DFT results

orthorhombic TiRhIrCu intermetallic (space group Pmmm) was studied in DFT (r2SCAN), where its resistivity times mean free path along worst axis equals 18.5 ×10⁻¹⁶ Ω m² and its spin polarisation of current equals -17 %.
Within DFT (r2SCAN), orthorhombic yttrium aluminum germanide (Y2AlGe2) (space group Immm) is found to have a field gradient Vzz (Y) of -1.82 ×10²¹ V/m², a field gradient's asymmetry (Y) of 0.78, a field gradient Vzz (Al) of -2.26 ×10²¹ V/m², a field gradient's asymmetry (Al) of 0.57, a quadrupole coupling size (Al) of 8.00 MHz and a highest NQR line (Al) of 2.27 MHz.